According to r²SCAN + spin-orbit coupling, Cr2Rh3Zn (Pmmm) has a magnetic anisotropy energy density of 1.22 MJ/m³ and a magnetocrystalline anisotropy energy of 0.31 meV per magnetic atom.
At the r²SCAN + spin-orbit coupling level, LaFeIn5 (P4/mmm) shows a magnetic anisotropy energy density of -0.78 MJ/m³ and a magnetocrystalline anisotropy energy of -0.83 meV per magnetic atom.
According to r²SCAN + spin-orbit coupling, Ni2PdCu (P4/mmm) has a magnetic anisotropy energy density of -0.95 MJ/m³, a magnetocrystalline anisotropy energy of -0.14 meV per magnetic atom and a spin-only saturation magnetization μ₀M_s of 0.40 T.
According to r²SCAN + spin-orbit coupling, Rb3Tl3CrCl8 (C2/m) has a magnetic anisotropy energy density of 0.13 MJ/m³, a magnetocrystalline anisotropy energy of 0.41 meV per magnetic atom and a spin-only saturation magnetization μ₀M_s of 0.09 T.